[r2SCAN+rVV10] AuAsTe₂ (space group P2): spontaneous polarisation = 2.4 μC/cm², switching energy barrier ΔE (upper limit) = 1.2 meV/atom, upper limit on the depth of the polar energy well = 1.2 meV/atom, intrinsic coercive field Ec (upper bound) = 4.2 MV/cm, energy of the nonpolar reference structure relative to the polar phase = 1.2 meV/atom
[r2SCAN] HfZrO4 (space group I41md): spontaneous polarisation = 0.0 μC/cm², switching energy barrier ΔE (upper limit) = 31.3 meV/atom, upper limit on the depth of the polar energy well = 31.3 meV/atom, energy of the nonpolar reference structure relative to the polar phase = 31.3 meV/atom
[r2SCAN] ScIn3S6 (space group R3): spontaneous polarisation = 69.3 μC/cm², switching energy barrier ΔE (upper limit) = 191 meV/atom, upper limit on the depth of the polar energy well = 191 meV/atom, intrinsic coercive field Ec (upper bound) = 31.8 MV/cm, energy of the nonpolar reference structure relative to the polar phase = 191 meV/atom
[r2SCAN] brownmillerite In₂Sr₂O₅: spontaneous polarisation = 35.6 μC/cm², switching energy barrier ΔE (upper limit) = 52.7 meV/atom, upper limit on the depth of the polar energy well = 52.7 meV/atom, intrinsic coercive field Ec (upper bound) = 23.6 MV/cm, energy of the nonpolar reference structure relative to the polar phase = 52.7 meV/atom